First-principles data

1. Be₂BaN₂ (space group I4/mcm, no. 140), temperature: 300 K: r²SCAN a-axis lattice thermal conductivity 17 W/m·K, lattice thermal conductivity along the b axis 17 W/m·K, κ_lat (c axis) 5.4 W/m·K
2. AgIO₂F₂ (space group Cmcm, no. 63): r2SCAN+rVV10 Ag 4d orbital occupancy per atom 9.9, occupied Ag 4d band center relative to the valence band maximum -1.26 eV, I 5p orbital occupancy per atom 2.1, occupied I 5p band center relative to the valence band maximum -6.34 eV, O 2p orbital occupancy per atom 4.8, occupied O 2p band center relative to the valence band maximum -3.58 eV
3. W₂La₂O₉ (space group P1̄, no. 2): HSE06 computed energy gap 4.51 eV
4. SnGaInY (space group Pmmm, no. 47): r²SCAN elastic stiffness constant C44 35.5 GPa, elastic stiffness constant C55 28.8 GPa, elastic stiffness constant C66 35.0 GPa
5. Ni3B (space group Pnma): r2SCAN+rVV10 bulk modulus K 259 GPa
6. TiSnF₆ (space group Fm3̄m, no. 225): PET-MAD-S 1.6 (machine-learned potential) lowest q = 0 optical phonon frequency ν_opt (minus sign if imaginary) -35.05 cm-1
7. ZnNi₃Sc₃ (space group Cmcm, no. 63): r²SCAN unscreened plasma energy of the conduction electrons 3.42 eV, smallest eigenvalue of the unscreened plasma frequency tensor 2.23 eV, first (lowest) plasmon energy 13.56 eV, plasmonic figure of merit −ε′/ε″ at 633 nm 0.08, total solar absorptance of an opaque surface 40 %, fraction of daylight transmitted by a 10-nm-thick film 25 %
8. NbAg₃Se₂S₂ (space group Cmm2, no. 35), S monovacancy (V_{S}): r2SCAN+rVV10 with HSE06 band edges 0–0 transition energy for hole capture starting from charge state -1 2.04 eV, relaxation energy for hole capture in charge state -1 0.14 eV, average phonon energy ⟨ħω⟩ for hole trapping at a defect of charge -1 25 meV, classical hole capture barrier from the configuration coordinate diagram (initial charge -1) 6.57 eV, free-to-bound emission peak (radiative hole capture, initial q = -1) 1.90 eV, emission linewidth at 300 K for hole capture by the -1 charge state 0.21 eV
9. CuPt₄Pd₇ (space group P3̄m1, no. 164): r²SCAN plasma frequency ωp 6.34 eV, root-mean-square Fermi velocity 3.88 ×10⁵ m/s, ρ0λ product 6.09 ×10⁻¹⁶ Ω m², smallest principal plasma frequency 4.83 eV, largest principal value of ωp 6.98 eV, product of resistivity and electron mean free path along the most favourable axis 4.93 ×10⁻¹⁶ Ω m²
10. C₁₂H₂₂B₁₂Cl₁₂N₄ (space group P1̄, no. 2): r2SCAN+rVV10 N 2p orbital occupancy per atom 3.1, occupied N 2p band center relative to the valence band maximum -5.84 eV, Cl 3p orbital occupancy per atom 5.3, occupied Cl 3p band center relative to the valence band maximum -2.37 eV
11. InBiTe₂ (space group R3m, no. 160), Te on the In site (Te_{In}): r2SCAN+rVV10 with HSE06 band edges (remark: further charges may be stable; The perfect crystal gains by a distortion that a defect or a carrier set off in another calculation, so it is probably unstable at 0 K, and these numbers are for the undistorted form) (1+/0) donor level above the valence band 0.15 eV, (1+/0) donor level below the conduction band 0.00 eV
12. SnIn₂Au (space group I4̄m2, no. 119): PBEsol lowest q = 0 optical phonon frequency ν_opt (minus sign if imaginary) 11.52 cm-1
13. Cu₄Sr₃Ge₄ (space group Immm, no. 71): anisotropic Eliashberg theory in r2SCAN superconducting transition temperature from anisotropic Eliashberg theory with the r2SCAN functional 0.3 K
14. Sn₆Ru₄Y (space group I4̄2m, no. 121): r²SCAN density of states at the Fermi level 0.63 per eV per atom
15. Zn₆AuTi (space group P4/mmm, no. 123): r²SCAN Vzz at the Ti nucleus 0.85 ×10²¹ V/m², EFG asymmetry parameter η at the Ti site 0.00, size of the Ti NMR quadrupolar coupling CQ 5.05 MHz, frequency of the uppermost Ti NQR line 1.08 MHz
16. VNbO₄ (space group I4₁md, no. 109): r2SCAN+U shifted to the HSE06 gap computed absorption onset relative to the band gap 0.06 eV, photon energy at which the direct absorption coefficient reaches 10 μm⁻¹ 2.70 eV, direct absorption coefficient at 589 nm 0.00 per μm, photovoltaic efficiency limit of a 0.5 μm film from direct optical transitions 13.2 %
17. fergusonite NbLuO₄ (space group C2/c, no. 15): r²SCAN dω/dP of the highest-frequency phonon 2.7 cm-1/GPa, Grüneisen parameter of the highest-frequency mode 0.52, minimum mode Grüneisen parameter for frequencies at or above 50 cm-1 -1.1, bulk modulus (K) 160 GPa
18. Ga₄Ca₃Si₂ (space group C2/m, no. 12): r²SCAN elastic stiffness constant C11 98.4 GPa, elastic stiffness constant C12 28.9 GPa, elastic stiffness constant C13 33.8 GPa, elastic stiffness constant C22 162 GPa, elastic stiffness constant C23 35.5 GPa, elastic stiffness constant C33 116 GPa
19. RuSc₃ (space group Immm, no. 71): r²SCAN real part of the dielectric function at 633 nm 4.9, Im(ε) at 633 nm 16
20. Al₆AgCu₅Si₁₁P₂₀Se₄ (space group P1, no. 1), spin-restricted: HSE06 atomic volume 19.3 Å3/atom
21. Mo₂W₄C₃(0 1 0) (space group Cm, no. 8), 9.0 Å thick layer: r²SCAN electronic density of states near the Fermi level (within about 0.2 eV) 0.726 states/eV per atom
22. Zn₉ZrSc₂ (space group R3̄m, no. 166): r²SCAN atomic volume 15.9 Å3/atom
23. InKTe₂ (space group I4̄2d, no. 122): r2SCAN+rVV10 net spin moment 0.00 μB per atom
24. IrNiSe₄ (space group C2/m, no. 12): r2SCAN+rVV10 net spin moment 0.00 μB per atom